Computed values

| compound | symmetry | functional | remark | result | lab value |
|---|---|---|---|---|---|
| C₂₂H₃₀NiS₄ | No. 2 | r2SCAN+rVV10 | - | E_above_hull 106 meV/atom; crystal binding energy relative to isolated atoms 4.59 eV per atom; density ρ 1.48 g cm⁻³ | - |
| CrLuO₆Po | No. 163 | r2SCAN | - | E_above_hull 130 meV/atom; crystal binding energy relative to isolated atoms 5.10 eV per atom; density ρ 7.85 g cm⁻³; heat of formation with spin-orbit effects included -2.014 eV per atom | - |
| CsCaNdBr6 | P-31c | r2SCAN+rVV10 | 4f levels left out | E_above_hull 52 meV/atom; density ρ 3.60 g cm⁻³ | - |
| Fr₂I₆InRb | No. 225 | r2SCAN+rVV10 | - | E_above_hull 55 meV/atom; density ρ 4.74 g cm⁻³; heat of formation with spin-orbit effects included -1.250 eV per atom | - |
| Ce₂NpRb₂S₆ | No. 12 | r2SCAN+rVV10 | - | E_above_hull 28 meV/atom; crystal binding energy relative to isolated atoms 5.10 eV per atom; density ρ 4.25 g cm⁻³; heat of formation with spin-orbit effects included -2.034 eV per atom | - |
| BaLaGaO4 | P21/m | r2SCAN | - | E_above_hull 96 meV/atom; crystal binding energy relative to isolated atoms 5.78 eV per atom; density ρ 5.71 g cm⁻³ | - |
| Cs₄F₈K₃Na | No. 166 | r2SCAN | - | E_above_hull 57 meV/atom; crystal binding energy relative to isolated atoms 3.68 eV per atom; density ρ 3.91 g cm⁻³ | - |
| O₄RbRe | No. 88 | r2SCAN | - | E_above_hull 0.0 meV/atom; crystal binding energy relative to isolated atoms 5.33 eV per atom; density ρ 4.95 g cm⁻³; heat of formation with spin-orbit effects included -2.039 eV per atom | density 4.99 g/cm³ (H0_4), formation enthalpy -1102.9 kJ/mol, or -1.9051 eV/atom (298 K) |